| Compound | Space group | Theory | Harmonic heat capacity at 298 K by a learned potential [J/(mol K)] |
|---|---|---|---|
| YGa3N4 | Cmc2_1, No. 36 | PET-MAD, harmonic, at constant volume, on a structure that the potential relaxed and DFT didn't | 148.0 |
| SrMn(CO3)2 | R-3, No. 148 | PET-OMat, harmonic, at constant volume, on a structure that the potential relaxed and DFT didn't | 164 |
| Sc3N | R-3m, No. 166 | a learned potential, harmonic, at constant volume, without any electrons' part, on a structure that the potential relaxed and DFT didn't | 84.4 |
| InZr2SiN5 | C2/c, No. 15 | PET-MAD, harmonic, at constant volume, on a structure that the potential relaxed and DFT didn't | 159.3 |